First-principles data

* Sc3Te (scandium telluride) (Cmcm, No. 63): r²SCAN ΔE_hull 20 meV per atom, energy of cohesion 4.27 eV atom⁻¹, density of states at the Fermi energy 0.73 per eV per atom, bare Sommerfeld coefficient 6.88 mJ/(mol K²), D_calc 4.59 g/cm3, ΔEf with SOC -0.672 eV atom⁻¹
* Sc3Sn intermetallic (Pmmn, No. 59): r²SCAN ΔE_hull 23 meV per atom, energy of cohesion 4.32 eV atom⁻¹, density of states at the Fermi energy 0.43 per eV per atom, bare Sommerfeld coefficient 4.08 mJ/(mol K²), D_calc 4.62 g/cm3, ΔEf with SOC -0.486 eV atom⁻¹
* ZrMnCoSi2 (I-4m2): r²SCAN ΔE_hull 41 meV per atom, energy of cohesion 5.24 eV atom⁻¹, density of states at the Fermi energy 0.34 per eV per atom, bare Sommerfeld coefficient 4.00 mJ/(mol K²), D_calc 6.04 g/cm3
* Y12Pd6Al (Im-3): r²SCAN ΔE_hull 25 meV per atom, energy of cohesion 4.71 eV atom⁻¹, density of states at the Fermi energy 0.78 per eV per atom, bare Sommerfeld coefficient 34.8 mJ/(mol K²), D_calc 5.85 g/cm3
* PdPt2Zn3 intermetallic (P4/mmm, No. 123): r²SCAN ΔE_hull 5 meV per atom, energy of cohesion 3.94 eV atom⁻¹, density of states at the Fermi energy 0.20 per eV per atom, bare Sommerfeld coefficient 2.82 mJ/(mol K²), D_calc 13.63 g/cm3, ΔEf with SOC -0.599 eV atom⁻¹
* Zr2RuGe2 (zirconium ruthenium germanide) (C2/m, No. 12): r²SCAN ΔE_hull 60 meV per atom, energy of cohesion 5.89 eV atom⁻¹, density of states at the Fermi energy 0.36 per eV per atom, bare Sommerfeld coefficient 4.20 mJ/(mol K²), D_calc 7.98 g/cm3
* Sr2Au3Ga4Al intermetallic (P-4m2, No. 115): r²SCAN ΔE_hull 29 meV per atom, energy of cohesion 3.49 eV atom⁻¹, density of states at the Fermi energy 0.39 per eV per atom, bare Sommerfeld coefficient 9.1 mJ/(mol K²), D_calc 8.43 g/cm3, ΔEf with SOC -0.624 eV atom⁻¹
* Nb2MnRu3 intermetallic (P63/mmc, No. 194): r²SCAN ΔE_hull 181 meV per atom, energy of cohesion 5.96 eV atom⁻¹, density of states at the Fermi energy 1.03 per eV per atom, bare Sommerfeld coefficient 14.58 mJ/(mol K²), D_calc 9.97 g/cm3
* Sc3NiPd2 (P4/mmm): r²SCAN ΔE_hull 4 meV per atom, energy of cohesion 4.91 eV atom⁻¹, density of states at the Fermi energy 0.59 per eV per atom, bare Sommerfeld coefficient 8.40 mJ/(mol K²), D_calc 6.57 g/cm3
* LaYAg2Bi4 intermetallic (P4mm, No. 99): r2SCAN+rVV10 ΔE_hull 23 meV per atom, energy of cohesion 3.75 eV atom⁻¹, density of states at the Fermi energy 0.40 per eV per atom, bare Sommerfeld coefficient 7.52 mJ/(mol K²), D_calc 9.84 g/cm3, ΔEf with SOC -0.598 eV atom⁻¹
* Na3Mn2ScSe6 (sodium manganese scandium selenide) (C2/m, No. 12): r²SCAN ΔE_hull 20 meV per atom, energy of cohesion 3.67 eV atom⁻¹, density of states at the Fermi energy 0.38 per eV per atom, bare Sommerfeld coefficient 10.7 mJ/(mol K²), D_calc 4.40 g/cm3
* ScCoRh2B (scandium cobalt rhodium boride) (P4/mmm, No. 123): r²SCAN ΔE_hull 51 meV per atom, energy of cohesion 5.81 eV atom⁻¹, density of states at the Fermi energy 0.28 per eV per atom, bare Sommerfeld coefficient 3.30 mJ/(mol K²), D_calc 8.18 g/cm3